Computed values

## GdFeNi4 in Pmma
PBEsol results
mean spin polarisation of a current that phonons alone scatter: -75 %
largest spin polarisation along any direction of a current that phonons alone scatter: 80 %
size of the mean spin polarisation of a current that phonons alone scatter: 75 %
phonon-limited resistivity at 300 K along the best direction: 14.86 μΩ cm

## YCuAu in Cmcm
r²SCAN results
plasma frequency: 4.33 eV
rms Fermi velocity: 5.66 ×10⁵ m/s
resistivity times mean free path: 15.7 ×10⁻¹⁶ Ω m²
lowest plasma frequency: 3.64 eV
highest plasma frequency: 4.99 eV
resistivity times mean free path along best axis: 12.2 ×10⁻¹⁶ Ω m²

## MgCd3Zn2O6 in P3m1
HSE06 results
calculated band gap: 1.40 eV

## Fr2ZrW3O12 in C2, N on O's site, site 4c at 0.13 0.69 0.69
HSE06 results
transition level above valence band (+3/+2): 1.69 eV
transition level below conduction band (+3/+2): 2.70 eV